DFT results

self-consistent phonons (a learned potential corrected by PBEsol, on DFT's structure as the potential relaxed it when warm) gives cubic Cs6OSe2 in No. 225 (temperature: 300) a lowest static phonon frequency in the supercell at room temperature from SCPH with a PBEsol-corrected machine-learning potential of -11 cm^-1, a static frequency of the softest cell-doubling phonon at room temperature (SCPH, PBEsol-corrected potential) of -9 cm^-1, a static SCPH frequency of the lowest Γ-point optical mode at room temperature with a PBEsol-corrected potential of -11 cm^-1, a lattice anharmonicity σ from SCPH at room temperature, structure optimised using a machine-learned force field with a PBEsol correction of 0.41 and an average atomic volume at room temperature calculated within SCPH on a PBEsol-corrected potential of 38.31 Å³ per atom. self-consistent phonons (a learned potential corrected by PBEsol, on DFT's structure as the potential relaxed it when warm) predicts that rhombohedral Ba2NF in No. 166 (temperature: 300) has a lowest static phonon frequency in the supercell at room temperature from SCPH with a PBEsol-corrected machine-learning potential of 19 cm^-1, a static frequency of the softest cell-doubling phonon at room temperature (SCPH, PBEsol-corrected potential) of 19 cm^-1, a static SCPH frequency of the lowest Γ-point optical mode at room temperature with a PBEsol-corrected potential of 58 cm^-1, a lattice anharmonicity σ from SCPH at room temperature, structure optimised using a machine-learned force field with a PBEsol correction of 0.42, an average atomic volume at room temperature calculated within SCPH on a PBEsol-corrected potential of 22.66 Å³ per atom and a vibrational Helmholtz free energy F_vib at room temperature from SCPH calculations with a PBEsol-corrected interatomic potential of -40.1 meV per atom.